HSE06 predicts that SiTe in Cmc2$_1$ has a calculated smallest direct gap of 1.118 eV. RS-DDH predicts that KLi2SeCl in I4mm has a calculated smallest direct gap of 4.944 eV. HSE06+D3(BJ) gives TiS2 in R-3m (at 4 GPa) (remark: doubtful) a calculated smallest direct gap of 1.136 eV. HSE06 predicts that Mg$_2$SeTe in R$\bar{3}$m has a calculated smallest direct gap of 2.075 eV. r2SCAN+SOC predicts that Bi$_2$In$_2$S$_5$O in P1 (under biaxial strain of -2.25% in the (010) plane) has a calculated smallest direct gap of 1.592 eV. HISS predicts that Lu$_4$Se$_3$S$_3$ in Pmc2$_1$ has a calculated smallest direct gap of 1.940 eV. HSE06 predicts that K3LiO2 in Ibam has a calculated smallest direct gap of 3.157 eV. PBEsol gives Zn$_2$GeTe$_4$ in I$\bar{4}$2m a calculated smallest direct gap of 0.710 eV. r2SCAN gives B3PAsSb in P3m1 (-0.8% uniaxial strain along [0001]) a calculated smallest direct gap of 1.670 eV. r2SCAN gives CsNaBr$_2$ in P4/nmm a calculated smallest direct gap of 4.855 eV.